{"compound": "trigonal BiScTeO₆", "space_group": "P3̄1c, trigonal", "system": "mobile electrons", "method": "HSE06 + SOC", "Seebeck coefficient (1e+18 cm⁻³ doping, 900 K) [uV/K]": -661, "Seebeck coefficient (1e+19 cm⁻³ doping, 900 K) [uV/K]": -464, "Seebeck coefficient (1e+20 cm⁻³ doping, 900 K) [uV/K]": -278, "Seebeck coefficient (1e+21 cm⁻³ doping, 900 K) [uV/K]": -123}
{"compound": "tetragonal PtVO₄", "space_group": "I4₁md, tetragonal", "system": "temperature: 300", "method": "Boltzmann equation in the hybrid HSE06", "remark": "without scattering by spins", "average κ_L at room temperature (HSE06, BTE) [W/m·K]": 21.77, "LTC in the most thermally resistive direction at room temperature from the phonon Boltzmann equation at the HSE06 level [W/m·K]": 18.67, "HSE06 Boltzmann-transport lattice thermal conductivity anisotropy (highest/lowest direction) at room temperature": 1.50}
{"compound": "monoclinic CrF₄(100) slab", "space_group": "C2/c, monoclinic", "system": "F-terminated, with F and CrF beneath, from the bulk band edges", "method": "r2SCAN+U+rVV10", "VBM depth below vacuum [eV]": 9.38}
{"compound": "monoclinic Zr₄Ru₂In₅", "space_group": "P2/m, monoclinic", "method": "r2SCAN", "⟨V_Bader⟩(Zr) [Å3]": 15.7, "⟨V_Bader⟩(Ru) [Å3]": 21.5, "⟨V_Bader⟩(In) [Å3]": 25.5}